Computed values

Calculations on Na3SbTe3 (P213) with r²SCAN+rVV10 yield a unit cell volume (28 atoms) of 865.8 Å³.
Calculations on C2H7N3O3 (Pna21) with r²SCAN+rVV10 yield a unit cell volume (60 atoms) of 477.6 Å³.
With DFT (r2SCAN), we obtain for the Pt-Pb compound PtPb2 (Fm-3m) a volume of the unit cell (12 atoms) of 308.3 Å³ and a volume per atom of 25.69 Å³.
With SevenNet-l3i5 (machine-learned potential), we obtain for the Lu-Y-Zr-Ta compound LuYZrTa (Pmm2) a unit cell volume of 99.25 Å³, a number of formula units Z of 1 and a volume per atom of 24.81 Å³.
With PET-MAD-S 1.6 (machine-learned potential), we obtain for lithium magnesium iodide (Li2MgI4) (P-1) a unit cell volume of 426.4 Å³ and a number of atoms in the cell of 14.
With DFT (PBEsol), we obtain for SiC (carborundum) (P63/mmc) a unit-cell volume (Z = 2) of 33.42 Å³.
Calculations on manganese oxide (Mn7O8) (C2) with r²SCAN+U yield a unit cell volume of 390.6 Å³ and a number of formula units Z of 2.
Calculations on lanthanum gold sulfide (LaAuS2) (Pnnm) with hybrid DFT (HSE06) yield a conventional cell volume of 206.0 Å³ and a number of formula units Z of 2.